Computed values

a-HfO$_2$–Nb$_2$O$_5$–SiO$_2$ (74.3 mol% HfO$_2$, 9.3 mol% Nb$_2$O$_5$, 16.4 mol% SiO$_2$) / r2SCAN+rVV10 (remark: a learned potential made the glass; this method failed its lab check; its conductivities tend to be low) / Allen-Feldman thermal conductivity (100 K) 0.364 W/(m K) / Allen-Feldman thermal conductivity (150 K) 0.499 W/(m K) / Allen-Feldman thermal conductivity (200 K) 0.602 W/(m K) / Allen-Feldman thermal conductivity (250 K) 0.680 W/(m K) / Allen-Feldman thermal conductivity (400 K) 0.812 W/(m K) / Allen-Feldman thermal conductivity (500 K) 0.854 W/(m K)
amorphous Hf47Si31Zr22 oxide / r2SCAN+rVV10 (remark: a learned potential made the glass; this method failed its lab check; its conductivities tend to be low) / Allen-Feldman thermal conductivity (100 K) 0.358 W/(m K) / Allen-Feldman thermal conductivity (150 K) 0.497 W/(m K) / Allen-Feldman thermal conductivity (200 K) 0.601 W/(m K) / Allen-Feldman thermal conductivity (250 K) 0.676 W/(m K) / Allen-Feldman thermal conductivity (400 K) 0.804 W/(m K) / Allen-Feldman thermal conductivity (500 K) 0.846 W/(m K)
a-As$_{18}$Sb$_{22}$Se$_{60}$ (at.%) / r2SCAN+rVV10 (remark: a learned potential made the glass; this method failed its lab check; its conductivities tend to be low) / Allen-Feldman thermal conductivity (100 K) 0.144 W/(m K) / Allen-Feldman thermal conductivity (150 K) 0.153 W/(m K) / Allen-Feldman thermal conductivity (200 K) 0.156 W/(m K) / Allen-Feldman thermal conductivity (250 K) 0.158 W/(m K) / Allen-Feldman thermal conductivity (400 K) 0.160 W/(m K) / Allen-Feldman thermal conductivity (500 K) 0.160 W/(m K)
a-Al$_2$O$_3$–TiO$_2$–La$_2$O$_3$ (54.6 mol% Al$_2$O$_3$, 31.9 mol% TiO$_2$, 13.4 mol% La$_2$O$_3$) / r2SCAN+rVV10 (remark: a learned potential made the glass; this method failed its lab check; its conductivities tend to be low) / Allen-Feldman thermal conductivity (100 K) 0.450 W/(m K) / Allen-Feldman thermal conductivity (150 K) 0.685 W/(m K) / Allen-Feldman thermal conductivity (200 K) 0.863 W/(m K) / Allen-Feldman thermal conductivity (250 K) 0.994 W/(m K) / Allen-Feldman thermal conductivity (400 K) 1.21 W/(m K) / Allen-Feldman thermal conductivity (500 K) 1.29 W/(m K)
a-HfO$_2$–SiO$_2$ (53 mol% HfO$_2$, 47 mol% SiO$_2$) / r2SCAN+rVV10 (remark: a learned potential made the glass; this method failed its lab check; its conductivities tend to be low) / Allen-Feldman thermal conductivity (600 K) 0.766 W/(m K)
amorphous 63.4SiO$_2$·36.6SrO / r2SCAN+rVV10 (remark: a learned potential made the glass; this method failed its lab check; its conductivities tend to be low) / Allen-Feldman thermal conductivity (100 K) 0.361 W/(m K) / Allen-Feldman thermal conductivity (150 K) 0.460 W/(m K) / Allen-Feldman thermal conductivity (200 K) 0.527 W/(m K) / Allen-Feldman thermal conductivity (250 K) 0.575 W/(m K) / Allen-Feldman thermal conductivity (400 K) 0.664 W/(m K) / Allen-Feldman thermal conductivity (500 K) 0.697 W/(m K)
a-TiO$_2$–Bi$_2$O$_3$ (84.4 mol% TiO$_2$, 15.6 mol% Bi$_2$O$_3$) / r2SCAN+rVV10 (remark: a learned potential made the glass; this method failed its lab check; its conductivities tend to be low) / Allen-Feldman thermal conductivity (100 K) 0.404 W/(m K) / Allen-Feldman thermal conductivity (150 K) 0.593 W/(m K) / Allen-Feldman thermal conductivity (200 K) 0.733 W/(m K) / Allen-Feldman thermal conductivity (250 K) 0.834 W/(m K) / Allen-Feldman thermal conductivity (400 K) 0.996 W/(m K) / Allen-Feldman thermal conductivity (500 K) 1.05 W/(m K)
amorphous Si88H12 at 2.144 g/cm³ / r2SCAN+rVV10 (remark: a learned potential made the glass; this method failed its lab check; its conductivities tend to be low) / Allen-Feldman thermal conductivity (600 K) 0.662 W/(m K)
a-ZnO-In$_2$O$_3$-Ga$_2$O$_3$ (molar ratio 51.9:24.4:23.7) / r2SCAN+rVV10 (remark: a learned potential made the glass; this method failed its lab check; its conductivities tend to be low) / Allen-Feldman thermal conductivity (100 K) 0.450 W/(m K) / Allen-Feldman thermal conductivity (150 K) 0.578 W/(m K) / Allen-Feldman thermal conductivity (200 K) 0.664 W/(m K) / Allen-Feldman thermal conductivity (250 K) 0.722 W/(m K) / Allen-Feldman thermal conductivity (400 K) 0.810 W/(m K) / Allen-Feldman thermal conductivity (500 K) 0.836 W/(m K)
amorphous Hf51Sr34La15 oxide / r2SCAN+rVV10 (remark: a learned potential made the glass; this method failed its lab check; its conductivities tend to be low) / Allen-Feldman thermal conductivity (100 K) 0.384 W/(m K) / Allen-Feldman thermal conductivity (150 K) 0.502 W/(m K) / Allen-Feldman thermal conductivity (200 K) 0.583 W/(m K) / Allen-Feldman thermal conductivity (250 K) 0.639 W/(m K) / Allen-Feldman thermal conductivity (400 K) 0.723 W/(m K) / Allen-Feldman thermal conductivity (500 K) 0.748 W/(m K)
a-ZrO$_2$–La$_2$O$_3$ (88.9 mol% ZrO$_2$, 11.1 mol% La$_2$O$_3$) / r2SCAN+rVV10 (remark: a learned potential made the glass; this method failed its lab check; its conductivities tend to be low) / Allen-Feldman thermal conductivity (100 K) 0.464 W/(m K) / Allen-Feldman thermal conductivity (150 K) 0.650 W/(m K) / Allen-Feldman thermal conductivity (200 K) 0.781 W/(m K) / Allen-Feldman thermal conductivity (250 K) 0.870 W/(m K) / Allen-Feldman thermal conductivity (400 K) 1.01 W/(m K) / Allen-Feldman thermal conductivity (500 K) 1.05 W/(m K)
a-SiO$_2$–Al$_2$O$_3$ (88.3 mol% SiO$_2$, 11.7 mol% Al$_2$O$_3$) / r2SCAN+rVV10 (remark: a learned potential made the glass; this method failed its lab check; its conductivities tend to be low) / Allen-Feldman thermal conductivity (100 K) 0.449 W/(m K) / Allen-Feldman thermal conductivity (150 K) 0.631 W/(m K) / Allen-Feldman thermal conductivity (200 K) 0.759 W/(m K) / Allen-Feldman thermal conductivity (250 K) 0.853 W/(m K) / Allen-Feldman thermal conductivity (400 K) 1.02 W/(m K) / Allen-Feldman thermal conductivity (500 K) 1.08 W/(m K)
a-HfO$_2$–SiO$_2$ (58 mol% HfO$_2$, 42 mol% SiO$_2$) / r2SCAN+rVV10 (remark: a learned potential made the glass; this method failed its lab check; its conductivities tend to be low) / Allen-Feldman thermal conductivity (600 K) 0.774 W/(m K)
a-ZrO$_2$–TiO$_2$ (55 mol% ZrO$_2$, 45 mol% TiO$_2$) / r2SCAN+rVV10 (remark: a learned potential made the glass; this method failed its lab check; its conductivities tend to be low) / Allen-Feldman thermal conductivity (600 K) 1.29 W/(m K)
a-Al$_2$O$_3$–SrO–HfO$_2$ (29 mol% Al$_2$O$_3$, 42.6 mol% SrO, 28.4 mol% HfO$_2$) / r2SCAN+rVV10 (remark: a learned potential made the glass; this method failed its lab check; its conductivities tend to be low) / Allen-Feldman thermal conductivity (600 K) 0.822 W/(m K)
amorphous Si35Sr24Ti22Al19 oxide / r2SCAN+rVV10 (remark: a learned potential made the glass; this method failed its lab check; its conductivities tend to be low) / Allen-Feldman thermal conductivity (600 K) 0.897 W/(m K)
a-In$_2$O$_3$–HfO$_2$–SiO$_2$–GeO$_2$ (33.3 mol% In$_2$O$_3$, 36 mol% HfO$_2$, 22.7 mol% SiO$_2$, 8 mol% GeO$_2$) / r2SCAN+rVV10 (remark: a learned potential made the glass; this method failed its lab check; its conductivities tend to be low) / Allen-Feldman thermal conductivity (600 K) 0.793 W/(m K)
amorphous Si37Sb20Te43 / r2SCAN+rVV10 (remark: a learned potential made the glass; this method failed its lab check; its conductivities tend to be low) / Allen-Feldman thermal conductivity (600 K) 0.130 W/(m K)
amorphous Sn44In39Ga17 oxide / r2SCAN+rVV10 (remark: a learned potential made the glass; this method failed its lab check; its conductivities tend to be low) / Allen-Feldman thermal conductivity (100 K) 0.431 W/(m K) / Allen-Feldman thermal conductivity (150 K) 0.569 W/(m K) / Allen-Feldman thermal conductivity (200 K) 0.664 W/(m K) / Allen-Feldman thermal conductivity (250 K) 0.731 W/(m K) / Allen-Feldman thermal conductivity (400 K) 0.835 W/(m K) / Allen-Feldman thermal conductivity (500 K) 0.867 W/(m K)
a-Ge$_8$As$_{39}$Te$_{53}$ (at.%) / r2SCAN+rVV10 (remark: a learned potential made the glass; this method failed its lab check; its conductivities tend to be low) / Allen-Feldman thermal conductivity (600 K) 0.134 W/(m K)
amorphous As41Ge18Te41 / r2SCAN+rVV10 (remark: a learned potential made the glass; this method failed its lab check; its conductivities tend to be low) / Allen-Feldman thermal conductivity (600 K) 0.134 W/(m K)
a-In$_2$O$_3$–Al$_2$O$_3$–SnO$_2$–Ga$_2$O$_3$ (67.6 mol% In$_2$O$_3$, 12 mol% Al$_2$O$_3$, 14.8 mol% SnO$_2$, 5.6 mol% Ga$_2$O$_3$) / r2SCAN+rVV10 (remark: a learned potential made the glass; this method failed its lab check; its conductivities tend to be low) / Allen-Feldman thermal conductivity (100 K) 0.433 W/(m K) / Allen-Feldman thermal conductivity (150 K) 0.569 W/(m K) / Allen-Feldman thermal conductivity (200 K) 0.664 W/(m K) / Allen-Feldman thermal conductivity (250 K) 0.729 W/(m K) / Allen-Feldman thermal conductivity (400 K) 0.828 W/(m K) / Allen-Feldman thermal conductivity (500 K) 0.857 W/(m K)
a-La$_{0.95}$Sc$_{0.05}$O$_{1.11}$N$_{0.26}$ / r2SCAN+rVV10 (remark: a learned potential made the glass; this method failed its lab check; its conductivities tend to be low) / Allen-Feldman thermal conductivity (600 K) 0.754 W/(m K)
a-Zr$_{0.6}$La$_{0.4}$O$_{1.1}$N$_{0.47}$ / r2SCAN+rVV10 (remark: a learned potential made the glass; this method failed its lab check; its conductivities tend to be low) / Allen-Feldman thermal conductivity (600 K) 0.894 W/(m K)